Calculated properties

r2SCAN meta-GGA run on Zr₂Ag₂In [Cmmm] finished: elastic modulus c44 = 18.7 GPa, elastic modulus c55 = 35.3 GPa, elastic modulus c66 = 64.7 GPa
HSE06 hybrid DFT run on Mg30MnVO32 [P4/mmm] finished: maximum absolute site-projected moment within Mn spheres = 4.21 μ_B, maximum absolute site-projected moment within V spheres = 2.23 μ_B